DFT results

| Formula | Space group | System | Theory | Remark | Conduction band minimum below the vacuum level [eV] |
|---|---|---|---|---|---|
| Nd2Mn3Sb4S12 | P-1 | (001) surface, ending in Sb over S, from the bulk band edges | DFT-r2SCAN | 4f levels left out | 3.0 |
| BaYAgO$_{3}$(011) surface | P2$_{1}$/m, #11 | top layer Ba, then O and AgO, from the bulk band edges | DFT-r2SCAN | - | 0.8 |
| LaTa$_{3}$O$_{9}$(001) surface | C2/m, #12 | top layer 6 O, then 3 Ta, from the bulk band edges | DFT-HSE06 | - | 4.4 |
| T-YNbO$_{4}$(001) surface | - | top layer 2 O, then YNb, from the bulk band edges | DFT-HSE06 | - | 3.0 |
| Ba$_{2}$TeF$_{2}$(101) surface | I4/mmm, #139 | top layer a half-occupied layer of Te, then F, from the bulk band edges | r2SCAN+rVV10 | - | 2.6 |
| tetragonal Rb3MnH5 | I4/mcm, No. 140 | (110) facet, Rb-terminated, with 2 H beneath, from the bulk band edges | DFT-r2SCAN | - | 0.6 |